DFT results

SrSn2As2 (R-3m), mobile holes (h⁺)
functional: HSE06 + spin-orbit coupling
peak thermoelectric power factor per relaxation time at 300 K: 4.6 ×10¹⁰ W/(m K² s)
peak thermoelectric power factor per relaxation time at 600 K: 15 ×10¹⁰ W/(m K² s)
peak thermoelectric power factor per relaxation time at 900 K: 24 ×10¹⁰ W/(m K² s)

LaRhC2 (P41), mobile holes (h⁺)
functional: HSE06 + spin-orbit coupling
peak thermoelectric power factor per relaxation time at 300 K: 15 ×10¹⁰ W/(m K² s)
peak thermoelectric power factor per relaxation time at 600 K: 28 ×10¹⁰ W/(m K² s)
peak thermoelectric power factor per relaxation time at 900 K: 36 ×10¹⁰ W/(m K² s)

β-Ge3N4, mobile holes (h⁺)
functional: HSE06 + spin-orbit coupling
peak thermoelectric power factor per relaxation time at 300 K: 16 ×10¹⁰ W/(m K² s)
peak thermoelectric power factor per relaxation time at 600 K: 31 ×10¹⁰ W/(m K² s)
peak thermoelectric power factor per relaxation time at 900 K: 40 ×10¹⁰ W/(m K² s)

NaTbO2 (I41/amd), n-type carriers
functional: r2SCAN + spin-orbit coupling
peak thermoelectric power factor per relaxation time at 300 K: 5.6 ×10¹⁰ W/(m K² s)
peak thermoelectric power factor per relaxation time at 600 K: 17 ×10¹⁰ W/(m K² s)
peak thermoelectric power factor per relaxation time at 900 K: 32 ×10¹⁰ W/(m K² s)

HgBeTe2 (Cm), holes
functional: HSE06 + spin-orbit coupling
peak τ-scaled power factor σS²/τ at 300 K under the constraint abs(S) ≥ 100 μV K⁻¹: 2.9 ×10¹⁰ W/(m K² s)
peak τ-scaled power factor σS²/τ at 600 K under the constraint abs(S) ≥ 100 μV K⁻¹: 13 ×10¹⁰ W/(m K² s)

Mg3HgTe4 (P-43m), mobile holes (h⁺)
functional: HSE06 + spin-orbit coupling
peak thermoelectric power factor per relaxation time at 300 K: 7.4 ×10¹⁰ W/(m K² s)
peak thermoelectric power factor per relaxation time at 600 K: 22 ×10¹⁰ W/(m K² s)
peak thermoelectric power factor per relaxation time at 900 K: 40 ×10¹⁰ W/(m K² s)

MoAl3 (C2/m), mobile holes (h⁺)
functional: HSE06 + spin-orbit coupling
peak thermoelectric power factor per relaxation time at 300 K: 6.8 ×10¹⁰ W/(m K² s)
peak thermoelectric power factor per relaxation time at 600 K: 13 ×10¹⁰ W/(m K² s)
peak thermoelectric power factor per relaxation time at 900 K: 14 ×10¹⁰ W/(m K² s)

HgCd3Se4 (P-43m), mobile holes (h⁺)
functional: r2SCAN + spin-orbit coupling
remark: The undoped crystal's own electrons and holes change the coefficient by 10 μV/K or more up to 10¹⁸ per cm³ at 600 K and up to 10¹⁹ at 900 K, and the second set's often at heavier doping and lower temperature too. Those values, of which some even have their sign reversed, hang on the gap, and on giving electrons and holes the same relaxation time. r2SCAN usually makes a gap too narrow. HSE06 gives these bands a gap of 0.94 eV
peak thermoelectric power factor per relaxation time at 300 K: 7.0 ×10¹⁰ W/(m K² s)
peak thermoelectric power factor per relaxation time at 600 K: 28 ×10¹⁰ W/(m K² s)
peak thermoelectric power factor per relaxation time at 900 K: 56 ×10¹⁰ W/(m K² s)

Rb4Mg3H10 (Cmce), mobile holes (h⁺)
functional: r2SCAN + spin-orbit coupling
peak thermoelectric power factor per relaxation time at 300 K: 10 ×10¹⁰ W/(m K² s)
peak thermoelectric power factor per relaxation time at 600 K: 15 ×10¹⁰ W/(m K² s)

Ca4GeS5 (I4), electrons
functional: HSE06 + spin-orbit coupling
peak τ-scaled power factor σS²/τ at 300 K under the constraint abs(S) ≥ 100 μV K⁻¹: 11 ×10¹⁰ W/(m K² s)
peak τ-scaled power factor σS²/τ at 600 K under the constraint abs(S) ≥ 100 μV K⁻¹: 38 ×10¹⁰ W/(m K² s)

Sr2Sc2O5 (P4/mmm), n-type carriers
functional: r2SCAN + spin-orbit coupling
peak thermoelectric power factor per relaxation time at 300 K: 3.6 ×10¹⁰ W/(m K² s)
peak thermoelectric power factor per relaxation time at 600 K: 9.8 ×10¹⁰ W/(m K² s)
peak thermoelectric power factor per relaxation time at 900 K: 17 ×10¹⁰ W/(m K² s)

CsReF8 (P4/nmm), n-type carriers
functional: HSE06 + spin-orbit coupling
remark: The electrons are so heavy that they may hop rather than move in bands, which the calculation assumes
peak thermoelectric power factor per relaxation time at 300 K: 7.0 ×10¹⁰ W/(m K² s)
peak thermoelectric power factor per relaxation time at 600 K: 5.2 ×10¹⁰ W/(m K² s)
peak thermoelectric power factor per relaxation time at 900 K: 3.8 ×10¹⁰ W/(m K² s)

As2Te2S (P-1), mobile holes (h⁺)
functional: r2SCAN + spin-orbit coupling
remark: The undoped crystal's own electrons and holes change the coefficient by 10 μV/K or more up to 10¹⁹ per cm³ at 600 K and up to 10²⁰ at 900 K, and the second set's often at heavier doping and lower temperature too. Those values, of which some even have their sign reversed, hang on the gap, and on giving electrons and holes the same relaxation time. r2SCAN usually makes a gap too narrow. HSE06 gives these bands a gap of 0.74 eV
peak thermoelectric power factor per relaxation time at 300 K: 6.2 ×10¹⁰ W/(m K² s)
peak thermoelectric power factor per relaxation time at 600 K: 14 ×10¹⁰ W/(m K² s)
peak thermoelectric power factor per relaxation time at 900 K: 21 ×10¹⁰ W/(m K² s)

CdS (R3m), mobile holes (h⁺)
functional: r2SCAN + spin-orbit coupling
peak thermoelectric power factor per relaxation time at 300 K: 12 ×10¹⁰ W/(m K² s)
peak thermoelectric power factor per relaxation time at 600 K: 32 ×10¹⁰ W/(m K² s)
peak thermoelectric power factor per relaxation time at 900 K: 53 ×10¹⁰ W/(m K² s)

TlGaSe2 (I4/mcm), holes
functional: HSE06 + spin-orbit coupling
peak thermoelectric power factor per relaxation time at 300 K: 6.6 ×10¹⁰ W/(m K² s)
peak thermoelectric power factor per relaxation time at 600 K: 14 ×10¹⁰ W/(m K² s)
peak thermoelectric power factor per relaxation time at 900 K: 22 ×10¹⁰ W/(m K² s)

Tl2CdGeTe4 (I-42m), holes
functional: HSE06 + spin-orbit coupling
peak thermoelectric power factor per relaxation time at 300 K: 3.8 ×10¹⁰ W/(m K² s)
peak thermoelectric power factor per relaxation time at 600 K: 8.9 ×10¹⁰ W/(m K² s)
peak thermoelectric power factor per relaxation time at 900 K: 15 ×10¹⁰ W/(m K² s)